First-principles data

RPA+ on r2SCAN's orbitals gives Ag migration by the interstitial mechanism in AlAs (zinc-blende, charge +1) an energy barrier for migration in three dimensions of 0.30 eV. DFT-r2SCAN predicts that Al migration by the interstitial mechanism in ZnS (zinc-blende, charge +1) (remark: this method missed its lab check) has an energy barrier for migration in three dimensions of 0.95 eV. RPA+ on r2SCAN's orbitals gives interstitial B diffusion in tetragonal ZrO2 (triply positive) (remark: With this defect the whole of the smaller supercell can distort from the tetragonal structure, and fall in r2SCAN by 0.2 eV; this method missed its lab check) a (0 0 1) in-plane migration barrier of 1.22 eV. DFT-HSE06 predicts that N migration by the interstitial mechanism in GaP (zinc-blende, charge 0, unpaired electrons: 1) has an energy barrier for migration in three dimensions of 1.46 eV. DFT-r2SCAN gives Ag migration by the interstitial mechanism in ZnO [P63mc] (wurtzite, charge +1) an energy barrier for migration within the (0 0 1) plane of 0.41 eV and an E_m (3D, upper bound) of 0.48 eV. RPA+ on HSE06's orbitals gives migration of the Ca vacancy in fluorite-type CaF2 (doubly negative) (remark: not checked against measurements) an E_m (shortest jump, 3.85 Å) of 2.29 eV. DFT-r2SCAN predicts that Ga migration by the interstitial mechanism in SiGe [F-43m] (ordered zinc-blende, charge +1) has a 3D migration energy barrier E_m of 1.42 eV. DFT-HSE06 gives diffusion of the Ge_Al-v_Al complex in θ-Al2O3 [C2/m] (doubly negative) a migration energy along [0 1 0] of 3.17 eV and a maximum saddle-point energy of jumps in which the solute moves of 3.17 eV. r2SCAN+rVV10 on a learned potential's paths predicts that interstitial Zn diffusion in ordered Cd0.5Zn0.5Se [R3m] (ion charge: 2, path: the easiest) has a migration barrier of 0.71 eV. DFT-r2SCAN gives Pt migration by the interstitial mechanism in In2O3 [Ia-3] (bixbyite, charge +2) (remark: r2SCAN's barrier changed by +0.32 eV from the smaller supercell to the larger, so it may not be converged in the cell's size) a 3D migration energy barrier E_m of 1.33 eV. DFT-HSE06 predicts that Cl migration by the interstitial mechanism in SnO [P4/nmm] (tetragonal, charge -1) has an energy barrier for migration within the (0 0 1) plane of 0.09 eV. DFT-HSE06 predicts that diffusion of the Cd_Be-v_Be complex in wurtzite BeO [P63mc] (doubly negative) has an energy barrier for migration within the (0 0 1) plane of 2.11 eV and a maximum saddle-point energy of jumps in which the solute moves of 0.36 eV. DFT-HSE06 gives interstitial vanadium diffusion in diamond-cubic Ge (singly positive, unpaired electrons: 4) an energy barrier for migration in three dimensions of 0.67 eV. r2SCAN+rVV10 on a learned potential's paths gives interstitial Ni diffusion in Ni2 Sb1 Te2 [P63/mmc] (path: the easiest) a migration barrier of 1.11 eV. HSE06 on a learned potential's paths predicts that migration of the Si vacancy in ordered Ge0.25Si0.75 [P-4m2] (path: the easiest) has a migration barrier of 0.35 eV. DFT-HSE06 predicts that interstitial Ta diffusion in 3C-SiC [F-43m] (net charge +4, unpaired electrons: 1) has a 3D migration energy barrier E_m of 2.45 eV.